First-principles data

[r2SCAN] Ca2Ru5Ga9 (space group I4/mmm, tetragonal): K0 = 136 GPa